First-principles data

Compound; Space group; Theory; Result
zinc-blende beryllium polonide; -; r2SCAN+rVV10; "volume of the unit cell 199.9 Å³; number of formula units Z 4"
Al5PtTi2; Cmmm; r2SCAN; "volume of the unit cell 242.9 Å³; number of atoms in the cell 16"
Cl6GdLiRb2; Fm-3m; PBE; "volume of the unit cell 1166 Å³; number of atoms in the cell 40"
MnFe2CoNi8; C2/m; MEAM (force field); "volume of the unit cell (24 atoms) 270.2 Å³; volume per atom 11.26 Å³"
Au2ErIn; Fm-3m; SevenNet-0 (machine-learned potential); "volume of the unit cell 339.3 Å³; number of formula units Z 4; volume per atom 21.20 Å³"
IrMn4N8Si3; P-4; r2SCAN; "volume of the unit cell 174.2 Å³; number of atoms in the cell 16"
Ca3O12Ti4Y; Pm; r2SCAN+U; "volume of the unit cell 224.8 Å³; number of formula units Z 1; volume per atom 11.24 Å³"
AcAg2F8Hg; P-1; r2SCAN; "volume of the unit cell 187.3 Å³; number of atoms in the cell 12"
CLu2S; R-3m; PBEsol; "volume of the unit cell (hexagonal axes) 201.9 Å³; number of formula units Z 3"
MoO8Ta2V; Cm; PBE; "volume of the unit cell 317.4 Å³; number of atoms in the cell 24"
C7F5N; Pc; r2SCAN+D3(BJ); "volume of the unit cell 328.6 Å³; number of atoms in the cell 26"
Al3CrFe4O12; R3; r2SCAN+U; "volume of the unit cell (hexagonal axes, Z = 3) 566.4 Å³; volume per atom 9.440 Å³"
AuF7Mg; Imma; r2SCAN; volume of the unit cell (36 atoms) 528.5 Å³
Br2Cl2F2K2Si; Fmmm; PET-MAD-S 1.6 (machine-learned potential); volume of the unit cell (36 atoms) 880.9 Å³
CuPt-type In0.5Ga0.5As; -; SevenNet-0+D3(BJ) (machine-learned potential); volume of the unit cell (hexagonal axes, 12 atoms) 308.4 Å³
CoNiP; Pnma; r2SCAN; volume of the unit cell (12 atoms) 126.7 Å³